DFT results

V₆CoPd (201) (Pm3̄, #200) by DFT (r2SCAN) → γ_surf 2.67 J/m²
Sr₇Ga₁₆PoTe₁₆Se₁₆ (101̄) (P2, #3) by DFT (r2SCAN) → γ_surf 0.23 J/m²
Ca3H3Cl (P4/nmm), (001) surface by DFT (r2SCAN) → γ_surf 0.14 J/m²
Pb₂₃MgO₂₄ (102) (Amm2, #38) by r2SCAN+rVV10 → γ_surf 0.39 J/m²
YPd₂Si (112̄0) (P6₃/mmc, #194), 10.6 Å thick layer by PET-MAD-S 1.6 (machine-learned potential) → γ_surf 1.58 J/m²
YTiTaO6 (P21/c), (110) surface by DFT (r2SCAN) → γ_surf 1.32 J/m²
Nb₂PdSi₂ (100) (P4/mbm, #127), 12.8 Å thick layer by hybrid DFT (HSE06) (remark: doubtful: it includes the strain energy of another functional's geometry) → γ_surf 2.54 J/m²
MgIn₂SnN₄ (100) (Pmn2₁, #31) by r2SCAN+rVV10 → γ_surf 1.84 J/m²